Computed values

[r2SCAN meta-GGA] Ru2ZrSi (ruthenium zirconium silicide) (space group Fm-3m, No. 225): static permittivity = 57
[r2SCAN meta-GGA] SrAl2Si2O8 (space group P-3c1, No. 165): static permittivity = 6
[r²SCAN and r²SCAN+rVV10] Sr(OH)2·H2O (space group Pmc21, No. 26): static permittivity = 7
[r2SCAN meta-GGA] Rb2NaRhF6 (rubidium sodium rhodium fluoride) (space group Fm-3m, No. 225): static permittivity = 6
[GGA-PBEsol] PbMgS2 (lead magnesium sulfide) (space group R-3m, No. 166) (remark: doubtful): static permittivity = 39